Computed values

| Formula | Space group | System | Method | Remark | Result |
|---|---|---|---|---|---|
| Sc2Te3 | #163 | - | HSE06 with spin–orbit coupling | - | intrinsic σ/τ at 300 K 8.6e-05 ×10¹⁸ per Ω m s; intrinsic σ/τ at 600 K 0.050 ×10¹⁸ per Ω m s; intrinsic σ/τ at 900 K 0.49 ×10¹⁸ per Ω m s |
| Na2HgTe2 | #72 | - | r²SCAN+rVV10 shifted to the HSE06 gap | - | refractive index n (λ → ∞) 2.74; optical permittivity ε_opt 7.48; 589 nm refractive index 3.53; long-wavelength refractive-index anisotropy 0.161; birefringence value (Δn) at λ = 589 nm 0.395; direct absorption onset at α = 1 μm⁻¹ 1.80 eV |
| C26H28N6O4S2 | #2 | - | r²SCAN+rVV10 | - | valence-band hole effective mass at an angle of 9° to a 5.1 mₑ; effective mass of holes at an angle of 4° to [01−1] 31 mₑ |
| TaIr3 (111)/ZnPdF6 (01-12) junction | - | - | r²SCAN+rVV10 | this method failed a lab check: work of separation | work of separation per unit area 3.01 J m⁻² |
| TiIrSe4 | C2/m | - | r²SCAN+rVV10 | - | unscreened Drude plasma energy 2.20 eV; minimum principal-axis bare plasma energy ħω_p,min 1.42 eV; first (lowest) plasmon energy 21.10 eV; absorptance averaged over the solar spectrum in the opaque limit 59 %; fraction of daylight transmitted by a 10-nm-thick film 38 %; hyperbolic spectral bandwidth Δ(ħω) 0.04 eV |
| MgCu4Sn | F-43m | (100) surface | DFT (r2SCAN) | - | work function Φ 3.8 eV |
| orthorhombic tridymite (SiO2) | #20 | uniaxial strain ∥ [100]: -1% | DFT (PBEsol) | - | strain-induced change in total energy 0.493 meV atom⁻¹; uniaxial stress (+ tensile, − compressive) -0.549 GPa |
| MgIrF6 | #148 | - | DFT (r2SCAN) | - | pressure coefficient of the highest-frequency mode 0.9 cm-1/GPa; Grüneisen constant of the highest-frequency vibration 0.04; lowest mode Grüneisen parameter γi, excluding modes below 50 cm-1 -0.09; bulk modulus B 29 GPa |